First-principles data

Q: What does revTPSS give for FeNi3B2 (Fmm2)?
A: The total magnetic moment per formula unit is 0.00 μB.

Task: estimate the HSE06+D3 result for CdZnSeS (R3m).
Answer: total magnetic moment per formula unit 0.00 μB

Q: What does vdW-DF-cx give for intermetallic FeIr7 (Fm-3m)?
A: The total magnetic moment per formula unit is 0.00 μB.

Task: estimate the DFT (LDA) result for Sr2OsGeO6 (Fm-3m).
Answer: total magnetic moment per formula unit 0.00 μB

Task: estimate the DFT-PBE result for Sc4SiSb2 (I4/mcm).
Answer: total magnetic moment per formula unit 0.00 μB

Task: estimate the r²SCAN+U result for lead copper oxide (PbCu6O8) (Fm-3m).
Answer: total magnetic moment per formula unit 0.00 μB

Q: What does DFT-r2SCAN give for tantalum cobalt sulfide (TaCo3S4) (P-43m) (remark: not the ground state)?
A: The total magnetic moment per formula unit is 6.0 μB.

Task: estimate the DFT-r2SCAN result for MgNiInRhO6 (R3).
Answer: total magnetic moment per formula unit 0.00 μB

Task: estimate the DFT-PBEsol result for intermetallic ScZr4Ru3 (P4/mmm).
Answer: total magnetic moment per formula unit 0.00 μB

Q: What does DFT-r2SCAN give for titanium osmium boride (TiOs3B8) (P6_3/mmc)?
A: The total magnetic moment per formula unit is 0.00 μB.

Q: What does HSE12 give for copper aluminum oxide (CuAl2O4) (Fd-3m)?
A: The total magnetic moment per formula unit is 1.00 μB.

Q: What does DFT-r2SCAN give for barium palladium scandium oxide (BaPdSc2O6) (Pnma)?
A: The total magnetic moment per formula unit is 0.00 μB.

Task: estimate the r²SCAN+U result for Li8Mn3Si4O15 (Cm) (remark: the magnetic order is undecided).
Answer: total magnetic moment per formula unit 5.00 μB

Task: estimate the DFT-HSE06 result for intermetallic ReAg8 (I4/mmm) (remark: another spin order may be lower).
Answer: total magnetic moment per formula unit 3.48 μB

Task: estimate the rev-vdW-DF2 result for intermetallic Ce3Pd3Bi4 (I-43d).
Answer: total magnetic moment per formula unit 0.00 μB

Q: What does DFT-r2SCAN give for chalcopyrite CdSiAs2 (I-42d)?
A: The total magnetic moment per formula unit is 0.00 μB.

Q: What does LDA+SOC give for intermetallic Cu2CoAl3 (P4/mmm)?
A: The total magnetic moment per formula unit is 0.22 μB.

Q: What does DFT-r2SCAN give for barium nickel oxide (Ba2NiO4) (Fd-3m) (remark: another spin order may be lower)?
A: The total magnetic moment per formula unit is 4.00 μB.

Q: What does HLE17 give for BaFe2P4O14 (C2/c) (remark: not the ground state)?
A: The total magnetic moment per formula unit is 10.00 μB.

Task: estimate the DFT-r2SCAN result for Al5Sb3Te3 (Pmm2).
Answer: total magnetic moment per formula unit 0.00 μB

Q: What does r²SCAN+rVV10 give for cadmium zinc telluride (CdZn3Te4) (P-4m2)?
A: The total magnetic moment per formula unit is 0.00 μB.

Task: estimate the r²SCAN+U result for potassium chromium fluoride (KCrF3) (Fmmm).
Answer: total magnetic moment per formula unit 0.00 μB

Task: estimate the DFT-PBEsol result for copper tin oxide (CuSnO3) (R-3) (remark: another spin order may be lower).
Answer: total magnetic moment per formula unit 1.0 μB

Q: What does r²SCAN+rVV10 give for barium chromium titanium selenide (Ba2CrTiSe6) (P-3m1)?
A: The total magnetic moment per formula unit is 0.00 μB.

Q: What does DFT-r2SCAN give for intermetallic HfNbMn4Al2 (P4/mmm)?
A: The total magnetic moment per formula unit is 10.63 μB.

Task: estimate the DFT-r2SCAN result for Na3(HPO4)(H2PO4) (P1).
Answer: total magnetic moment per formula unit 0.00 μB

Task: estimate the r²SCAN+U result for hafnium titanium oxide (HfTi3O5) (P2_1/c) (remark: the magnetic order is undecided).
Answer: total magnetic moment per formula unit 0.01 μB

Task: estimate the DFT-r2SCAN result for Y3Pd6Al2 (Im-3m).
Answer: total magnetic moment per formula unit 0.00 μB

Task: estimate the DFT-r2SCAN result for MgSc6N7 (R-3).
Answer: total magnetic moment per formula unit 0.00 μB

Task: estimate the DFT-r2SCAN result for intermetallic LuNi2Be3 (P6/mmm).
Answer: total magnetic moment per formula unit 0.00 μB

Q: What does DFT-r2SCAN give for gadolinium tantalum oxide (GdTa7O19) (P-6c2) (remark: the magnetic order is undecided)?
A: The total magnetic moment per formula unit is 7.00 μB.

Q: What does DFT-r2SCAN give for W2V2SeTe7 (P3m1) (remark: another spin order may be lower)?
A: The total magnetic moment per formula unit is 1.98 μB.